When rhombohedral TlBi₇Sc₈(BO₃)₁₆ in R3̄ is calculated with r²SCANh, the cell volume (hexagonal axes) is 2700 Å³ and the number of atoms in the cell is 240. When tetragonal Au in I4/mmm is calculated with EAM (force field) (remark: doubtful), the cell volume is 33.96 Å³, the number of atoms in the cell is 2 and the volume per atom is 16.98 Å³. When orthorhombic Ti₂HfVSi₈ in C222 is calculated with r2SCAN meta-GGA, the cell volume (24 atoms) is 338.5 Å³. When hexagonal MnPd₅ in P6̄2m is calculated with r2SCAN meta-GGA, the cell volume is 89.76 Å³, the number of atoms in the cell is 6 and the volume per atom is 14.96 Å³. When rhombohedral Li₂Ta₂Ir₃Al in R3m is calculated with DFT (PBE), the cell volume (hexagonal axes) is 352.6 Å³, the number of atoms in the cell is 24 and the volume per atom is 14.69 Å³. When orthorhombic Hf₃SiO₈ in Immm is calculated with DFT (PBEsol), the cell volume (Z = 2) is 268.1 Å³. We ran r2SCAN meta-GGA on Sr6Ni in Pnma and found that its cell volume (28 atoms) is 1358 Å³ and its volume per atom is 48.50 Å³. When rhombohedral CsWBr₆ in R3̄ is calculated with r²SCAN+rVV10, the cell volume (hexagonal axes) is 769.0 Å³ and the number of atoms in the cell is 24.